Computed values

Calculations on BaMgPdZn2 in Imm2 with r2SCAN meta-GGA yield an absorption of a small sphere in water (400 to 700 nm) of 26 μm²/μm³ and an absorption of a small sphere in water (700 to 1350 nm) of 3.7 μm²/μm³.